Calculated properties

When ScZr2Fe in Pnma is calculated with r²SCAN, the energy above hull is 144 meV/atom, the cohesive energy is 4.96 eV/atom, the states at Fermi level is 1.05 per eV per atom, the unenhanced Sommerfeld coefficient is 9.92 mJ/(mol K²) and the density is 5.75 g/cm³.